{"compound": "Ru3PtAl4", "space_group": "R-3m", "method": "r²SCAN", "remark": "metallic, and in good metals electrons carry most of the heat", "bulk modulus divided by modulus of rigidity": 1.68, "longitudinal elastic wave velocity (v_l) [km/s]": 6.50, "transverse sound velocity [km/s]": 3.74, "average sound velocity [km/s]": 4.16, "Debye temperature [K]": 522, "lower limit of lattice thermal conductivity [W/m-K]": 1.4}
{"compound": "La2PdZn2", "space_group": "C2/m", "method": "r²SCAN", "remark": "metallic, and in good metals electrons carry most of the heat", "bulk modulus divided by modulus of rigidity": 3.97, "longitudinal elastic wave velocity (v_l) [km/s]": 3.38, "transverse sound velocity [km/s]": 1.47, "average sound velocity [km/s]": 1.66, "Debye temperature [K]": 171, "lower limit of lattice thermal conductivity [W/m-K]": 0.42}
{"compound": "As2Se3", "space_group": "C2/m", "method": "r²SCAN+rVV10", "bulk modulus divided by modulus of rigidity": 1.38, "longitudinal elastic wave velocity (v_l) [km/s]": 3.23, "transverse sound velocity [km/s]": 1.96, "average sound velocity [km/s]": 2.16, "Debye temperature [K]": 223, "lower limit of lattice thermal conductivity [W/m-K]": 0.48, "observed": "As2Se3 (amorphous): longitudinal speed of sound 2.25 km/s, transverse speed of sound 1.29 km/s (290 K), Debye temperature 144 K (low-temperature limit)"}
{"compound": "PdCu4Ag", "space_group": "F-43m", "method": "r²SCAN", "remark": "metallic, and in good metals electrons carry most of the heat", "bulk modulus divided by modulus of rigidity": 2.75, "longitudinal elastic wave velocity (v_l) [km/s]": 4.71, "transverse sound velocity [km/s]": 2.33, "average sound velocity [km/s]": 2.62, "Debye temperature [K]": 331, "lower limit of lattice thermal conductivity [W/m-K]": 0.94}